Simulation summary

When monoclinic BaSn2F6 [C2/c] is calculated with r2SCAN (remark: without LO-TO splitting), the highest Γ-point phonon frequency is 456 cm^-1.
When tetragonal AgGa4AlTe8 [P-42m] is calculated with HSE06 (remark: without LO-TO splitting), the highest Γ-point phonon frequency is 318 cm^-1.